formula & symmetry & functional & remark & result \\
\hline
CaTaWO₆ & No. 102 & r²SCAN+U & - & electrons per atom (filled shells, Ta 5d) 2.3; band centre from the valence band top (filled shells, Ta 5d) -5.22 eV; electrons per atom (filled shells, W 5d) 3.2; band centre from the valence band top (filled shells, W 5d) -4.80 eV; electrons per atom (filled shells, O 2p) 5.0; band centre from the valence band top (filled shells, O 2p) -3.97 eV \\
Pd3V2S8 & P-3m1 & r²SCAN + spin-orbit coupling & The undoped crystal's own electrons and holes change the coefficient by 10 μV/K or more up to 10¹⁹ per cm³ at 900 K, and the second set's often at heavier doping and lower temperature too. Those values hang on the gap, and on giving electrons and holes the same relaxation time. r2SCAN usually makes a gap too narrow. HSE06 gives these bands a gap of 1.71 eV & undoped Seebeck coefficient with scattering by density of states (600 K) -710 μV/K; undoped Seebeck coefficient with scattering by density of states (900 K) -485 μV/K \\
Ag₆CoF₁₂ & No. 2 & r²SCAN+U & - & elastic constant (C24) 6.4 GPa; elastic constant (C25) 5.6 GPa; elastic constant (C26) 6.3 GPa; elastic constant (C34) 9.2 GPa; elastic constant (C35) 5.3 GPa; elastic constant (C36) 4.7 GPa \\
Ca₃Pd₂Bi₃ (170) & No. 63 & r²SCAN+rVV10 & - & work function 3.56 eV \\